Computed values

Q: What does r2SCAN give for YPd8Zn2 (C2/m)?
A: The resistivity times mean free path along worst axis is 25.9 ×10⁻¹⁶ Ω m².

Q: What does r²SCAN+rVV10 with HSE06 band edges give for a platinum vacancy defect in PtS2 (R-3m) (growth conditions giving the lowest defect formation energy)?
A: The formation energy with Fermi level at valence band top (charge +2) is 2.16 eV, the formation energy with Fermi level at valence band top (charge +1) is 2.34 eV, the formation energy with Fermi level at valence band top (charge 0) is 2.86 eV, the formation energy with Fermi level at valence band top (charge -1) is 4.10 eV, the formation energy with Fermi level at valence band top (charge -2) is 5.66 eV and the formation energy with Fermi level at valence band top (charge -3) is 7.59 eV.